Computed values

| formula | space group | system | experiment | functional | result |
|---|---|---|---|---|---|
| In2Ca5Sb6 | Pbam, No. 55 | - | - | r²SCAN+rVV10 | constant-volume heat capacity at 50 K 140 J/(mol K); constant-volume heat capacity at 100 K 247 J/(mol K); constant-volume heat capacity at 200 K 302 J/(mol K); constant-volume heat capacity at 298 K 313 J/(mol K); constant-volume heat capacity at 600 K 321 J/(mol K); constant-volume heat capacity at 1000 K 324 J/(mol K) |
| Al3V4 | I4/mmm, No. 139 | - | - | PBEsol+DMFT | Sommerfeld coefficient 11.753 mJ/(mol K²) |
| δ′-NbN | P63/mmc | - | NbN (phase not stated): heat capacity = 38.99 J/(mol K) (298.15 K) | r²SCAN | constant-volume heat capacity at 50 K 2.0 J/(mol K); constant-volume heat capacity at 100 K 11.0 J/(mol K); constant-volume heat capacity at 200 K 27.4 J/(mol K); constant-volume heat capacity at 298 K 36.8 J/(mol K); constant-volume heat capacity at 600 K 46.0 J/(mol K); constant-volume heat capacity at 1000 K 48.4 J/(mol K) |
| PaAcBa2N4 | P2/m, No. 10 | - | - | r²SCAN | convex hull distance ΔE_hull 28 meV per atom; crystal binding energy relative to isolated atoms 5.41 eV per atom; density of states at the Fermi energy 0.06 per eV per atom; band value of the electronic specific heat coefficient 1.04 mJ/(mol K²); ρ_calc 8.16 g/cm^3; spin-orbit-corrected formation energy per atom -1.278 eV per atom |
| TiNbZn4 | F-43m | -3% biaxial strain in the (001) plane | - | PBEsol+DMFT | Sommerfeld coefficient 19.332 mJ/(mol K²) |
| Ag2ZrY3 | P4/mmm, No. 123 | - | - | r²SCAN | convex hull distance ΔE_hull 61 meV per atom; crystal binding energy relative to isolated atoms 4.12 eV per atom; density of states at the Fermi energy 0.79 per eV per atom; band value of the electronic specific heat coefficient 11.16 mJ/(mol K²); ρ_calc 6.30 g/cm^3 |
| ordered RbCdSb0.5P0.5 | P-6m2, No. 187 | - | - | r²SCAN+rVV10 | convex hull distance ΔE_hull 60 meV per atom; crystal binding energy relative to isolated atoms 2.20 eV per atom; density of states at the Fermi energy 0.02 per eV per atom; band value of the electronic specific heat coefficient 0.15 mJ/(mol K²); ρ_calc 4.59 g/cm^3; spin-orbit-corrected formation energy per atom -0.428 eV per atom |
| Sr2SnS3F2 | Pnma | - | - | r²SCAN | 50 K vibrational entropy 24.0 J/(mol K); 100 K vibrational entropy 80.8 J/(mol K); 200 K vibrational entropy 179.2 J/(mol K); 298 K vibrational entropy 249.6 J/(mol K); 600 K vibrational entropy 382.4 J/(mol K); 1000 K vibrational entropy 483.2 J/(mol K) |
| VNi | P4/mmm | - | - | PBEsol+DMFT | Sommerfeld coefficient 6.234 mJ/(mol K²) |
| Os2AcSi2 | I4/mmm, No. 139 | - | - | r²SCAN | convex hull distance ΔE_hull 0.0 meV per atom; crystal binding energy relative to isolated atoms 6.51 eV per atom; density of states at the Fermi energy 0.33 per eV per atom; band value of the electronic specific heat coefficient 3.90 mJ/(mol K²); ρ_calc 11.58 g/cm^3; spin-orbit-corrected formation energy per atom -0.681 eV per atom |
| A15 Mo3Pt | Pm-3n | - | - | PBEsol+DMFT | Sommerfeld coefficient 10.768 mJ/(mol K²) |
| Bi4Y2LaCa | P2/m, No. 10 | - | - | r²SCAN+rVV10 | convex hull distance ΔE_hull 41 meV per atom; crystal binding energy relative to isolated atoms 4.26 eV per atom; density of states at the Fermi energy 0.38 per eV per atom; band value of the electronic specific heat coefficient 7.28 mJ/(mol K²); ρ_calc 7.47 g/cm^3; spin-orbit-corrected formation energy per atom -1.101 eV per atom |
| (100) InV2 surface | I4/mmm, No. 139 | 4.7 Å film | - | PBEsol+DMFT | Sommerfeld coefficient 7.872 mJ/(mol K²) |
| Co4PtNi3 | C2/m | - | - | PBEsol+DMFT | Sommerfeld coefficient 126.88 mJ/(mol K²) |
| Ho3N2 | P-3m1 | element: Ho | - | a learned potential, harmonic, on a structure that the potential relaxed and DFT didn't | upper edge divided by lower edge of the lowest-frequency gap in the phonon spectrum computed with a machine-learning force field (1 without a gap) 1.6; vibrational zero-point energy calculated with a machine learning force field 43.9 meV per atom; vibrational contribution to the entropy at T = 298 K (ML potential) 142.0 J/(mol K); Ho phonon band center (MLIP) 127 cm-1; rms displacement of Ho along one axis at 298 K from a machine-learned potential 0.066 angstrom |
| Zr2AsSe2 | R-3m, No. 166 | - | - | r²SCAN+rVV10 | convex hull distance ΔE_hull 19 meV per atom; crystal binding energy relative to isolated atoms 5.55 eV per atom; density of states at the Fermi energy 0.35 per eV per atom; band value of the electronic specific heat coefficient 4.05 mJ/(mol K²); ρ_calc 5.92 g/cm^3 |
| WMnP | Pnma | - | - | r²SCAN | convex hull distance ΔE_hull 107 meV per atom; crystal binding energy relative to isolated atoms 5.17 eV per atom; density of states at the Fermi energy 0.42 per eV per atom; band value of the electronic specific heat coefficient 2.97 mJ/(mol K²); ρ_calc 11.87 g/cm^3; spin-orbit-corrected formation energy per atom -0.293 eV per atom |
| Ga3InAu | P2_1/m, No. 11 | - | - | r²SCAN | convex hull distance ΔE_hull 114 meV per atom; crystal binding energy relative to isolated atoms 2.91 eV per atom; density of states at the Fermi energy 0.35 per eV per atom; band value of the electronic specific heat coefficient 4.15 mJ/(mol K²); ρ_calc 8.49 g/cm^3; spin-orbit-corrected formation energy per atom -0.059 eV per atom |
| PtPd2Ba8 | C2/m, No. 12 | - | - | r²SCAN | convex hull distance ΔE_hull 37 meV per atom; crystal binding energy relative to isolated atoms 3.17 eV per atom; density of states at the Fermi energy 0.67 per eV per atom; band value of the electronic specific heat coefficient 17.4 mJ/(mol K²); ρ_calc 4.83 g/cm^3; spin-orbit-corrected formation energy per atom -0.411 eV per atom |
| CaBa2SeO6 | Fm-3m, No. 225 | - | - | GGA-PBEsol | lowest Γ-point phonon frequency excluding acoustic modes (imaginary reported as negative) 111.8 cm-1; average linear thermal expansion coefficient at 300 K 11.08 ×10⁻⁶ K⁻¹; Grüneisen parameter at 300 K 1.681; C_P(T = 300 K) 202.6 J/(mol K); entropy at 298.15 K 222.6 J/(mol K) |
| SrAu6Ge | R-3m | - | - | r²SCAN | convex hull distance ΔE_hull 81 meV per atom; crystal binding energy relative to isolated atoms 3.56 eV per atom; density of states at the Fermi energy 0.35 per eV per atom; band value of the electronic specific heat coefficient 6.56 mJ/(mol K²); ρ_calc 12.63 g/cm^3; spin-orbit-corrected formation energy per atom -0.280 eV per atom |
| Ru3MoSi2 | P4/mmm, No. 123 | - | - | r²SCAN | convex hull distance ΔE_hull 0.0 meV per atom; crystal binding energy relative to isolated atoms 6.12 eV per atom; density of states at the Fermi energy 0.36 per eV per atom; band value of the electronic specific heat coefficient 5.04 mJ/(mol K²); ρ_calc 9.66 g/cm^3 |
| Ti6IrSn | Pm-3 | - | - | r²SCAN | convex hull distance ΔE_hull 36 meV per atom; crystal binding energy relative to isolated atoms 5.25 eV per atom; density of states at the Fermi energy 1.08 per eV per atom; band value of the electronic specific heat coefficient 20.32 mJ/(mol K²); ρ_calc 7.46 g/cm^3; spin-orbit-corrected formation energy per atom -0.447 eV per atom |
| Ga2PdPtSr | I-4m2, No. 119 | - | - | PBEsol+DMFT | Sommerfeld coefficient 5.725 mJ/(mol K²) |